First-principles data

## intermetallic Ca2InGa6 [P-3m1, #164]
r2SCAN results
average volume per atom: 20.7 Å^3/atom

## Ba4NiP2 [I-42d]
r2SCAN results
net magnetic moment μ: 0.00 μ_B/atom

## gold mercury tin telluride (Au2HgSnTe4) [I-42m, #121]
PBEsol results
wavenumber of the lowest-lying optical phonon at the Brillouin zone centre (negative if imaginary): 20.04 cm^-1

## cubic gallium antimonide (111)A/hexagonal tungsten diselenide (0001) stack
r²SCAN+rVV10 results
W_sep: 0.329 J m⁻²
closest atomic contact across the interface: 3.46 angstrom
interface dipole: 0.128 eV

## FeSi-type ruthenium monosilicide, boron replacing silicon (BSi)
r²SCAN with HSE06 band edges results
charge-state transition level (−/0) referenced to the VBM: 0.01 eV
charge-state transition level (−/0) under the CBM: 0.73 eV

## intermetallic WPd3Pt12 [P4/mmm, #123]
r2SCAN results
abs(m_spin) on Pd (SOC): 0.00 μB
spin contribution to the total magnetic moment with SOC: 0.00 μB per formula unit

## radium calcium tungsten oxide (Ra2CaWO6) [Fm-3m, #225], temperature: 300
Boltzmann equation in r²SCAN+U results
directionally averaged κL at 300 K (BTE, r2SCAN+U): 3.78 W m-1 K-1
smallest principal value of the lattice thermal conductivity tensor at 300 K from the Boltzmann transport equation with r²SCAN+U: 3.78 W m-1 K-1
lattice thermal conductivity anisotropy κ_max/κ_min at 300 K (r2SCAN+U, BTE): 1.00
mean phonon Γ/ω at 300 K (r2SCAN+U BTE): 2.39 %
proportion of κ_lat due to intermode phonon tunnelling at 300 K (Boltzmann transport, r²SCAN+U): 5.71 %

## Sc4Pt3Ge [R-3m]
r2SCAN results
G: 35.3 GPa
modulus of elasticity: 97.4 GPa
Poisson's ratio ν: 0.38
calculated density: 9.66 g/cm3
incompressibility K: 133 GPa
universal anisotropy factor AU: 1.0

## Ca2NSbZn(001) [P4/mmm, #123], outermost layer a half layer of ZnSb, subsurface Ca2N
r2SCAN results
specific surface energy: 0.79 J m⁻²

## intermetallic Co5Pt7 [Cm, #8]
r2SCAN results
compression modulus: 221 GPa

## Ta6NbMo5 [Immm]
r2SCAN results
computed band gap: 0.00 eV

## Nb5Pt [Cmmm]
PBEsol results
wavenumber of the lowest-lying optical phonon at the Brillouin zone centre (negative if imaginary): 95.49 cm^-1

## FP2Sr3 [C2/c, #15]
r²SCAN+rVV10 results
energy above the convex hull: 86 meV/atom
energy of cohesion: 4.26 eV/atom
calculated density: 3.64 g/cm3

## SeSn2TaTe7V [Pm, #6]
rev-vdW-DF2 results
mean density of states in a window of roughly ±0.4 eV centred on EF: 0.546 states/eV per atom

## cubic strontium zirconate (110)/orthorhombic silicon disulfide (010) stack
r²SCAN+rVV10 results
W_sep: 0.29 J m⁻²
closest atomic contact across the interface: 2.94 angstrom
interface dipole: 0.50 eV

## copper germanium sulphide [Cmc21, #36]
r2SCAN results
energy above the convex hull: 16 meV/atom
energy of cohesion: 3.82 eV/atom
calculated density: 4.48 g/cm3
experiment: Cu2GeS3 (cubic, F-43m): density 4.36 g/cm³ (X-ray density, X-ray diffraction)

## Cu2CdSiSe4 [I-42m], electrons
r²SCAN + SOC results
remark: The undoped crystal's own electrons and holes change the coefficient by 10 μV/K or more up to 10¹⁸ per cm³ at 900 K, and the second set's often at heavier doping and lower temperature too. Those values hang on the gap, and on giving electrons and holes the same relaxation time. r2SCAN usually makes a gap too narrow. HSE06 gives these bands a gap of 1.45 eV
peak thermoelectric power factor per relaxation time at 300 K: 1.3 ×10¹⁰ W/(m K² s)
peak thermoelectric power factor per relaxation time at 600 K: 3.5 ×10¹⁰ W/(m K² s)
peak thermoelectric power factor per relaxation time at 900 K: 9.9 ×10¹⁰ W/(m K² s)

## gamma-trisilicon tetranitride [Fd-3m, #227], electrons
r²SCAN + SOC results
peak thermoelectric power factor per relaxation time at 300 K: 7.9 ×10¹⁰ W/(m K² s)
peak thermoelectric power factor per relaxation time at 600 K: 22 ×10¹⁰ W/(m K² s)
peak thermoelectric power factor per relaxation time at 900 K: 40 ×10¹⁰ W/(m K² s)

## InO3Sb [R-3, #148], sheet, 3-layer
MACE-MPA-0+D3(BJ) (machine-learned potential) results
cleavage energy: 0.32 J m⁻²

## Lu2MnS4 thiospinel, evaluated at temperature T = 300 K
r2SCAN results
percentage ratio of third-order to harmonic forces under classical thermal sampling: 19
four-phonon share of heat-carrying phonon scattering in per cent: 8
coherence contribution to lattice thermal conductivity in percent: 3

## zinc indium aluminum oxide (ZnInAlO4) [Cmcm, #63], (110) face, outermost layer ZnAl, subsurface O, from the bulk band edges
HSE06 results
surface ionisation energy: 7.08 eV

## intermetallic Fe3Co4Ga [P4/mmm, #123]
r2SCAN results
average net Bader charge per Fe atom: 0.30 e
average net Bader charge per Co atom: -0.27 e
average net Bader charge per Ga atom: 0.17 e

## yttrium zirconium oxide (YZr5O12) [P1, #1]
r²SCAN with independent particles and HSE06's gap, where absorption reaches 1 per μm results
remark: by direct transitions alone, 0.09 eV above the indirect gap
threshold energy hν for an absorption coefficient of 1 per micron: 2.35 eV

## neodymium osmium phosphide (NdOs4P12) [Im-3, #204], (110) face, outermost layer a half layer of P, subsurface Os2P2 and, on the other side, outermost layer a half layer of P, subsurface P
r2SCAN results
surface energy averaged over both terminations: 1.74 J m⁻²
average isotropic surface stress (positive = tensile): -0.2 N/m